Calculated properties

formula  symmetry  method  remark  Pugh's ratio B/G  longitudinal sound velocity [km/s]  shear sound velocity [km/s]  mean acoustic wave velocity [km/s]  Debye temperature θD [K]  κ_min [W m-1 K-1]
RbAsO₂  Pbcm  DFT-r2SCAN  -  1.74  3.07  1.75  1.94  214  0.50
MnSbO  P4/nmm  r2SCAN+rVV10  metallic, and in good metals electrons carry most of the heat  2.41  4.26  2.20  2.46  273  0.67
SnAuCe  P6₃mc  DFT-r2SCAN  -  1.82  3.67  2.06  2.30  233  0.50
Pt2InBi  P-6m2  DFT-r2SCAN  metallic, and in good metals electrons carry most of the heat  3.16  3.61  1.70  1.91  205  0.50
PtNi₄Fe  Cmmm  DFT-r2SCAN  metallic, and in good metals electrons carry most of the heat  2.18  5.50  2.94  3.28  430  1.2
Cu₃LuBa₂O₇  Pmmm  DFT-r2SCAN  metallic, and in good metals electrons carry most of the heat  1.95  5.40  2.98  3.32  420  1.1
C10H18N8O14U  P-1  r2SCAN+rVV10  -  2.85  3.01  1.47  1.65  228  0.71
PtZnAsO₆  P-31c  DFT-r2SCAN  metallic, and in good metals electrons carry most of the heat  2.45  5.74  2.95  3.30  449  1.4